Calculated properties

We ran PBEsol on indium rhenium oxide (In6ReO12) [R-3] and found that its calculated largest spacing between adjacent energy levels near the Fermi level is 1.925 eV and its calculated HOMO-LUMO gap is 0.000 eV.
We ran HSE06 on a substitutional iodine impurity at the bromine site in Li2TlSbBr6 [R-3] (sublattice concentration 1/18) and found that its calculated largest spacing between adjacent energy levels near the Fermi level is 3.096 eV and its calculated HOMO-LUMO gap is 3.096 eV.
Experimentally, undoped Al0.25Ga0.25In0.5P (alloy, F-43m) has a band gap of 2.25 eV (disordered alloy, at direct-indirect crossover composition). When a neutral vacant phosphorus site (site 3 of 8) in indium gallium aluminum phosphide (In2GaAlP4) [Pm] (32-atom supercell) is calculated with HLE17, the calculated largest spacing between adjacent energy levels near the Fermi level is 0.778 eV and the calculated HOMO-LUMO gap is 0.000 eV.
We ran rVV10 on magnesium cadmium zinc selenide (Mg2Cd3ZnSe6) [Cm] and found that its calculated largest spacing between adjacent energy levels near the Fermi level is 0.990 eV and its calculated HOMO-LUMO gap is 0.990 eV.